Computed values

We ran r2SCAN+rVV10 on a two-dimensional structure of 3R-molybdenum diselenide (space group R3m) (1-layer) and found that its VBM depth below vacuum is 5.5 eV.
When a two-dimensional structure of germanium diiodide (space group R$\bar{3}$m) (3-layer) is calculated with PBE0@PBE, the VBM depth below vacuum is 6.5 eV.
When a two-dimensional structure of I2 Te2 Th1 (space group C2/m) (2-layer) is calculated with LDA, the VBM depth below vacuum is 5.6 eV.
When a two-dimensional structure of Bi1 Sb1 Se1 Te2 (parallel-stacked bilayer, Te on top of Sb) is calculated with r2SCAN+rVV10 (remark: doubtful), the VBM depth below vacuum is 5.0 eV.
We ran rev-vdW-DF2 on a two-dimensional structure of S1 Se1 Sn2 (space group Pmc2$_{1}$) (4-layer) (remark: doubtful) and found that its VBM depth below vacuum is 4.6 eV.
We ran PBE on a (100) slab of magnesium cadmium zinc oxide (MgCd$_{2}$Zn$_{3}$O$_{6}$) (space group C2) (5.1 Å thick layer) and found that its VBM depth below vacuum is 5.5 eV.
We ran PBE+D3(BJ) on the (100) surface of rutile GeO2 (space group P42/mnm) (6.6 Å film) and found that its VBM depth below vacuum is 8.6 eV.
When H1 Li4 P1(001) surface (space group I4$_{1}$/a) (12.1 Å thick layer) is calculated with WC, the VBM depth below vacuum is 3.4 eV.
When cesium fluorosilicate(110) surface (space group Fm$\bar{3}$m) (12.5 Å thick layer) is calculated with r2SCAN+rVV10, the VBM depth below vacuum is 8.2 eV.
When the (010) surface of K4NaCl5 (space group Immm) (9.2 Å film) is calculated with PBEsol, the VBM depth below vacuum is 6.2 eV.
We ran r2SCAN+rVV10 on the (100) surface of GeIrS (space group Pca21) and found that its VBM depth below vacuum is 4.8 eV.
We ran PBE on 2H-silicon carbide(11$\bar{2}$0) surface (space group P6$_{3}$mc) (10.8 Å slab, dangling bonds saturated with H) and found that its VBM depth below vacuum is 5.1 eV.
When a (10-10) film of CdSe (about 8 Å thick, with Te for the outermost Se) is calculated with PBE, the VBM depth below vacuum is 5.1 eV.
We ran PBEsol on a sheet of PbBr2 (two layers, parallel, Br over Pb) and found that its VBM depth below vacuum is 6.9 eV.
We ran HSE06@PBE on a two-dimensional structure of tellurium monoiodide (in-plane strain: +1.5%, biaxial) and found that its VBM depth below vacuum is 5.9 eV.
When a (100) slab of copper indium aluminum oxide (Cu$_{3}$In$_{2}$AlO$_{6}$) (space group C2/m) (15.2 Å thick layer) is calculated with PBEsol, the VBM depth below vacuum is 5.0 eV.